DFT results

compound	symmetry	system	functional	remark	result
Zn2Ir2CaB	#123	-	DFT (r2SCAN)	-	ε2^inter(0.5 eV) 12; ε2^inter(0.75 eV) 12; ε2^inter(1 eV) 12; ε2^inter(1.25 eV) 15; ε2^inter(1.5 eV) 17; ε2^inter(2 eV) 10
WZ aluminum arsenide	-	arsenic self-interstitial (As_i)	hybrid DFT (HSE06)	further charges may be stable	(+3/+1) thermodynamic transition level above the valence band edge 0.15 eV; (+3/+1) thermodynamic transition level below the conduction band edge 2.24 eV; (+1/0) thermodynamic transition level above the valence band edge 0.49 eV; donor ionization energy (+1/0) 1.90 eV; acceptor ionization energy (0/-1) 1.13 eV; (0/-1) thermodynamic transition level below the conduction band edge 1.27 eV
ordered Mg0.5Zn0.5Te	#115	cobalt at the magnesium position (Co_Mg)	hybrid DFT (HSE06)	-	acceptor ionization energy (0/-1) 2.00 eV; (0/-1) thermodynamic transition level below the conduction band edge 0.55 eV
UNi8	I4/mmm	-	DFT (r2SCAN)	-	elastic shear modulus 64 GPa; Young modulus 175 GPa
orthorhombic perovskite strontium molybdate(IV)	#74	uniaxial strain ε = +1.5% along [001]	hybrid DFT (HSE06)	doubtful	V/N 12.4 Å³ per atom
V2NbTe6	#12	-	r²SCAN+rVV10	-	density ρ 6.61 g/cc
GaNi4Y	#187	-	DFT (r2SCAN)	-	density of states at the Fermi energy 0.64 per eV per atom
Zn2NaRbSb2	#164	-	DFT-PBEsol	-	V/N 28.4 Å³ per atom
amorphous Sb23Ge21Te56	-	-	r²SCAN+rVV10	a learned potential made the glass; this method failed its lab check; its conductivities tend to be low	κAF(300 K) 0.165 W/m-K; α(300 K) 0.136 mm²/s
MgZn3Se4	P-43m	neutral Mg vacancy, Mg-rich	DFT (r2SCAN)	-	net magnetic moment change Δμ 0.0 μ_B
FeMn2CrTa2	#12	-	DFT (r2SCAN)	doubtful	net magnetic moment μ 0.79 Bohr magnetons per atom
La2AgAl7	P-4m2	-	DFT (r2SCAN)	metallic, and in good metals electrons carry most of the heat	electronic thermal conductivity κe at 300 K estimated using the Wiedemann-Franz law 14 W/m-K; bulk/shear modulus ratio 1.77; longitudinal wave speed cL 5.42 km s⁻¹; vt 3.07 km s⁻¹; average acoustic velocity 3.42 km s⁻¹; Debye temperature (ΘD) 368 K; minimum lattice thermal conductivity 0.84 W/m-K
Bi2SeCl	#166	-	r²SCAN+rVV10	-	V/N 31.7 Å³ per atom
ScHgOSe	#12	-	TM	-	hole effective mass (harmonic mean over directions) 0.633 m0
Pd5Mg	#65	-	DFT (r2SCAN)	-	bulk elastic modulus 157 GPa
VAg2I3O11	#61	based on the r²SCAN-rVV10 crystal structure	G0W0 from r²SCAN, plus r²SCAN's shift by spin-orbit coupling	-	calculated bandgap energy 2.39 eV